Within r²SCAN with HSE06 band edges, a vacant S site in FePS (P21/c, no. 14) is found to have a unpaired electrons (charge +1) of 1 and a unpaired electrons (charge -1) of 1.
S on O's site in Bi2O3 (P21/c) (site 4e at 0.07 0.13 0.82) was studied in r²SCAN with HSE06 band edges (remark: further charges may be stable), where its unpaired electrons (charge +4) equals 0.00, its unpaired electrons (charge +3) equals 1, its unpaired electrons (charge +2) equals 0.00 and its unpaired electrons (charge 0) equals 0.00.
Within r²SCAN with HSE06 band edges, the Sr self-interstitial in Sr2ZrO4 (Pbam, no. 55) (remark: further charges may be stable) is found to have a unpaired electrons (charge +2) of 0.00, a unpaired electrons (charge +1) of 1 and a unpaired electrons (charge 0) of 0.00.
Pb on the Bi site in Bi2OS2 (P4/nmm, no. 129) (site 2c at 0.25 0.25 0.63) was studied in r²SCAN+rVV10 with HSE06 band edges (remark: further charges may be stable), where its unpaired electrons (charge 0) equals 1 and its unpaired electrons (charge -1) equals 0.00.
Ge on the P site in trilithium heptaphosphide (P212121, no. 19) (site 4a at 0.03 0.94 0.57) was studied in r²SCAN with HSE06 band edges (remark: further charges may be stable), where its unpaired electrons (charge 0) equals 1 and its unpaired electrons (charge -1) equals 0.00.
Within r²SCAN with HSE06 band edges, O vacancy in Ba2MgB6O12 (R-3) (site 18f at 0.05 0.22 0.41) is found to have a unpaired electrons (charge +2) of 0.00, a unpaired electrons (charge 0) of 0.00, a unpaired electrons (charge -1) of 1 and a unpaired electrons (charge -2) of 0.00.
A vacant Mo site in scheelite-type strontium molybdate was studied in r²SCAN with HSE06 band edges, where its unpaired electrons (charge +2) equals 2, its unpaired electrons (charge +1) equals 1, its unpaired electrons (charge -1) equals 1, its unpaired electrons (charge -2) equals 0.00, its unpaired electrons (charge -3) equals 1 and its unpaired electrons (charge -4) equals 0.00.
Mg on the La site in cubic lanthanum oxide (site 8a at 0 0 0) was studied in r²SCAN with HSE06 band edges, where its unpaired electrons (charge +2) equals 1, its unpaired electrons (charge +1) equals 0.00 and its unpaired electrons (charge -1) equals 0.00.
A vacant Ge site in Y3CuGeSe7 (P63, no. 173) was studied in r²SCAN with HSE06 band edges (remark: further charges may be stable), where its unpaired electrons (charge +2) equals 0.00, its unpaired electrons (charge +1) equals 1, its unpaired electrons (charge -2) equals 0.00 and its unpaired electrons (charge -4) equals 0.00.
Within r²SCAN+rVV10 with HSE06 band edges, N on the Se site in 2H-molybdenum diselenide (remark: The perfect crystal gains by a distortion that a defect or a carrier set off in another calculation, so it is probably unstable at 0 K, and these numbers are for the undistorted form) is found to have a unpaired electrons (charge 0) of 1 and a unpaired electrons (charge -1) of 0.00.
Ni on the Ba site in rhombohedral barium titanate (R3m, no. 160) was studied in r²SCAN with HSE06 band edges, where its unpaired electrons (charge +2) equals 2, its unpaired electrons (charge +1) equals 1 and its unpaired electrons (charge -1) equals 1.
Within r²SCAN+rVV10 with HSE06 band edges, Se on the Cl site in scandium oxychloride (Pmmn, no. 59) (remark: further charges may be stable) is found to have a unpaired electrons (charge +3) of 0.00, a unpaired electrons (charge 0) of 1 and a unpaired electrons (charge -1) of 0.00.
Within r²SCAN+rVV10 with HSE06 band edges, Bi on S's site in BiCuS2 (Pnma) (site 4c at 0.14 0.25 0.4) (remark: further charges may be stable) is found to have a unpaired electrons (charge 0) of 1 and a unpaired electrons (charge -1) of 0.00.
C on N's site in ScGa7N8 (Cm) (site 2a at 0.69 0 0.0) was studied in r²SCAN with HSE06 band edges (remark: further charges may be stable), where its unpaired electrons (charge +3) equals 0.00, its unpaired electrons (charge +1) equals 2, its unpaired electrons (charge 0) equals 1 and its unpaired electrons (charge -1) equals 0.00.
A N-on-F antisite in PNF2 (Cmc21, no. 36) was studied in r²SCAN+rVV10 with HSE06 band edges, where its unpaired electrons (charge +1) equals 1, its unpaired electrons (charge 0) equals 0.00, its unpaired electrons (charge -1) equals 1 and its unpaired electrons (charge -2) equals 0.00.
Interstitial Nb in LiNb3O8 (Cmcm) was studied in r²SCAN with HSE06 band edges (remark: further charges may be stable), where its unpaired electrons (charge +5) equals 0.00 and its unpaired electrons (charge +4) equals 1.
B on the Ge site in SrCa3Ge2 (Pmc21, no. 26) (site 2a at 0 0.36 0.76) was studied in r²SCAN with HSE06 band edges, where its unpaired electrons (charge +1) equals 2, its unpaired electrons (charge 0) equals 1 and its unpaired electrons (charge -1) equals 0.00.
Within r²SCAN+rVV10 with HSE06 band edges, Mn on the Sr site in SrAu2S2 (I41/amd, no. 141) is found to have a unpaired electrons (charge +1) of 4 and a unpaired electrons (charge 0) of 5.
Within r²SCAN with HSE06 band edges, H at an interstitial site in delafossite copper aluminum oxide (R-3m, no. 166) is found to have a unpaired electrons (charge +1) of 0.00, a unpaired electrons (charge 0) of 1 and a unpaired electrons (charge -1) of 0.00.
P on C's site in C22H14 (P21) (site 2a at 0.4 0.46 0.58) was studied in r²SCAN+rVV10 with HSE06 band edges, where its unpaired electrons (charge +1) equals 0.00, its unpaired electrons (charge 0) equals 1 and its unpaired electrons (charge -1) equals 0.00.
Within r²SCAN with HSE06 band edges, N on O's site in Ca2Ge3O8 (C2/m) (site 4i at 0.1 0 0.4) (remark: further charges may be stable) is found to have a unpaired electrons (charge 0) of 1 and a unpaired electrons (charge -1) of 0.00.
Within r²SCAN with HSE06 band edges, the O self-interstitial in BaW2TeO9 (P21, no. 4) (remark: further charges may be stable) is found to have a unpaired electrons (charge +3) of 1, a unpaired electrons (charge +1) of 1, a unpaired electrons (charge 0) of 0.00 and a unpaired electrons (charge -2) of 0.00.
Within r²SCAN with HSE06 band edges, Zn on Cu's site in Cu2MgSiSeS3 (Cm) is found to have a unpaired electrons (charge +1) of 0.00, a unpaired electrons (charge 0) of 1 and a unpaired electrons (charge -1) of 0.00.
Interstitial O in CaSc2O4 (Cmcm) was studied in r²SCAN with HSE06 band edges, where its unpaired electrons (charge +2) equals 0.00, its unpaired electrons (charge +1) equals 1, its unpaired electrons (charge 0) equals 0.00 and its unpaired electrons (charge -2) equals 0.00.
Within r²SCAN with HSE06 band edges, F on the O site in lanthanum oxytelluride (I4/mmm, no. 139) (remark: further charges may be stable) is found to have a unpaired electrons (charge +1) of 0.00 and a unpaired electrons (charge 0) of 1.
Within r²SCAN+rVV10 with HSE06 band edges, Mg on Cu's site in TlCuThSe3 (Cmcm) (remark: further charges may be stable) is found to have a unpaired electrons (charge +1) of 0.00 and a unpaired electrons (charge 0) of 1.
A vacant O site in strontium gallium tantalate (I4/m, no. 87) (site 4e at 0 0 0.25) was studied in r²SCAN with HSE06 band edges (remark: further charges may be stable), where its unpaired electrons (charge +2) equals 0.00, its unpaired electrons (charge 0) equals 0.00, its unpaired electrons (charge -1) equals 1 and its unpaired electrons (charge -2) equals 2.
The Ti self-interstitial in Ba2TiS4 (Pnma, no. 62) was studied in r²SCAN+rVV10 with HSE06 band edges (remark: From another starting structure this defect rearranged the whole cell, so a lower form exists, its energies are upper limits, and its levels may be wrong), where its unpaired electrons (charge +4) equals 0.00, its unpaired electrons (charge +3) equals 1 and its unpaired electrons (charge -1) equals 1.
Within r²SCAN+rVV10 with HSE06 band edges, an O-on-Sn antisite in cubic antiperovskite Sr3SnO (remark: further charges may be stable) is found to have a unpaired electrons (charge +1) of 1.
Within r²SCAN with HSE06 band edges, N on the O site in Sr3ZnPdO6 (R-3c, no. 167) is found to have a unpaired electrons (charge +2) of 1, a unpaired electrons (charge +1) of 2, a unpaired electrons (charge 0) of 1 and a unpaired electrons (charge -1) of 0.00.
A vacant S site in Ag2CdZn3Ga2S8 (P1, no. 1) (site 1a at 0.39 0.01 0.01) was studied in r²SCAN with HSE06 band edges (remark: further charges may be stable), where its unpaired electrons (charge +2) equals 0.00, its unpaired electrons (charge 0) equals 0.00 and its unpaired electrons (charge -1) equals 1.
Interstitial H in NaVO2F2 (P21) was studied in r²SCAN with HSE06 band edges (remark: further charges may be stable), where its unpaired electrons (charge +1) equals 0.00 and its unpaired electrons (charge 0) equals 1.